Computed values

| Formula | Space group | Case | Theory | Remark | Result | observed |
|---|---|---|---|---|---|---|
| LiTaO3 | - | neutral O vacancy defect (VO), rhombohedral, neutral | RPA+ on r2SCAN's orbitals | this method missed its lab check | formation energy (against half a free O2 molecule) 6.87 eV | - |
| HfPt | P4/nmm, no. 129 | - | GGA-PBEsol | - | density of states within about 0.2 eV of the Fermi level 0.851 states/eV per atom; mean Fermi velocity 3.707 10⁵ m/s | - |
| cristobalite-like GeSe2 | I-42d, no. 122 | for T = 300 K | r2SCAN+rVV10 | - | lattice thermal conductivity 3.6 W/(m K); isotopically pure lattice thermal conductivity 3.7 W/(m K); lattice thermal conductivity in 100 nm grains 2.6 W/(m K); lattice thermal diffusivity 2.5 mm²/s; isochoric heat capacity 1.44 MJ/(m³ K); heat capacity weighted anharmonic linewidth percent of frequency 0.89 | - |
| Sr2LaAgTe4 | P2/m, no. 10 | - | r2SCAN+rVV10 | - | theoretical least direct gap with spin-orbit coupling 1.10 eV | - |
| Hf2V3Ni | R-3m, no. 166 | - | r²SCAN | metallic, and in good metals electrons carry most of the heat | electronic thermal conductivity by Wiedemann Franz at 300 K 12 W/(m K); bulk over shear modulus 2.42; longitudinal sound speed 5.06 km/s; transverse sound speed 2.62 km/s; mean sound speed 2.93 km/s; Debye temperature 350 K; minimum lattice thermal conductivity 0.92 W/(m K) | - |
| SrMg2Ti2O7 | Imm2, no. 44 | - | r²SCAN | - | refractive indices for light polarised (along a) 2.228; refractive indices for light polarised (along b) 2.087; refractive indices for light polarised (along c) 2.096 | - |
| Ca6Si2O | P2_1/c, no. 14 | - | r²SCAN | - | mean electron mass 0.49 electron masses | - |
| AgGa2Al3 | C2/m | - | r²SCAN | - | energy of formation 0.06 eV per atom | - |
| Y4O | C2/c, no. 15 | - | r²SCAN | - | energy of formation -1.21 eV per atom | - |
| cubic PbZrO3 | Pm-3m | - | HSE06 | - | lattice constant a 4.151 Å; density 8.044 g/cm³; mean distance to the nearest neighbour 2.247 Å | a = 4.16 Å (cubic perovskite, paraelectric, 523 K), density 7.9826 g/cm³ (cubic perovskite, 520 K, X-ray density from lattice constant) |
| CsCl-type RhZn | - | constrained to the RhAl lattice | HSE06 | - | density of states within about 0.2 eV of the Fermi level 0.345 states/eV per atom; mean Fermi velocity 9.713 10⁵ m/s | - |
| YIrIn | P-62m | - | r²SCAN | - | interband ε2 (3 eV) 17; interband ε2 (5 eV) 8.9 | - |
| Sr2CdBiSb | Cmc2_1, no. 36 | - | HSE06 | - | theoretical band gap 0.70 eV | - |
| Sc6AuZn5 | Cmmm, no. 65 | - | r²SCAN | - | unscreened plasma energy of free electrons 3.55 eV; least unscreened plasma energy over polarisations 2.93 eV; lowest plasmon 13.06 eV; sunlight absorbed by an opaque piece 48 %; daylight through a 10 nm film 32 %; width of hyperbolic range 0.00 eV | - |
| HfNi15Al4 | P4/mmm, no. 123 | - | r²SCAN | - | states at the Fermi level 0.55 per eV per atom | - |
| LiF | Fm-3m | - | r²SCAN | - | electron Frohlich coupling 4.68; electron polaron binding 410 meV; electron polaron mass 3.0 m_e; hole Frohlich coupling 11.8; mean longitudinal polar phonon 82 meV | - |
| In2Ti3S6 | P-1, no. 2 | - | r²SCAN | - | states at the Fermi level per eV per atom of its element (In 5s) 0.019; states at the Fermi level per eV per atom of its element (In 5p) 0.044; states at the Fermi level per eV per atom of its element (Ti 3d) 0.85; states at the Fermi level per eV per atom of its element (S 3p) 0.072 | - |
| C10H13BiCl2O2 | P-1 | - | r2SCAN+rVV10 | - | elastic constant (C44) 7.7 GPa; elastic constant (C55) 4.9 GPa; elastic constant (C66) 6.9 GPa; elastic constant (C14) 0.4 GPa; elastic constant (C15) 0.5 GPa; elastic constant (C16) -0.3 GPa | - |
| P4/mmm FePt(001) on F-43m SiGe(110) | - | - | r2SCAN+rVV10 | this method failed a lab check: work of separation | work of separation 3.48 J/m² | - |
| Ca2Y3Si3O13 | P6_3/m, no. 176 | - | r²SCAN | has imaginary modes; without LO-TO splitting | top optical phonon 1017 cm⁻¹ | - |
| CuMnSnS4 | Imma, no. 74 | - | r²SCAN | - | electrons per atom (filled shells, Sn 5p) 2.0; electrons per atom (filled shells, S 3p) 4.8; band centre from the Fermi level (filled shells, S 3p) -3.66 eV | - |
| BiFeIn2O6 | R3 | - | HSE06 | - | theoretical band gap 2.86 eV | - |
| MgPb2ZnSe4 | P-42m, no. 111 | - | HSE06 | - | mean electron mass 0.30 electron masses | - |
| Sc5SnS4 | I4/m, no. 87 | - | r²SCAN | - | plasma frequency 4.09 eV; rms Fermi velocity 5.26 ×10⁵ m/s; resistivity times mean free path 16.3 ×10⁻¹⁶ Ω m²; lowest plasma frequency 3.87 eV; highest plasma frequency 4.51 eV; resistivity times mean free path along best axis 13.6 ×10⁻¹⁶ Ω m² | - |